compound & space group & case & theory & average outward displacement of the defect's nearest neighbors [angstrom] & greatest distance moved by any host atom [angstrom] \\
\hline
Ca2MgPt4Ge3 & C222 & neutral Pt vacancy (site 2 of 3), 30-atom cell & r²SCAN & -0.170 & 0.185 \\